First-principles data

- LiMgCoF6 (space group P4_2nm, No. 102): r²SCAN+U shifted to the HSE06 gap onset of direct absorption at 1 per μm 4.30 eV, calculated onset above band gap 0.01 eV, onset of direct absorption at 10 per μm 5.05 eV, direct absorption at 589 nm 0.00 per μm, efficiency of an ideal solar cell 0.5 μm thick by direct absorption 0.0 %